Calculated properties

Ga4AlP4As [Imm2, #44] (+0.8% biaxial strain in the (010) plane) was studied in DD-r2SCANH, where its calculated smallest direct gap equals 2.223 eV. Within r²SCAN, Cr4MnAl [P4/mmm, #123] is found to have a magnetisation of 0.57 T and a spin polarisation at Fermi level of 47 %.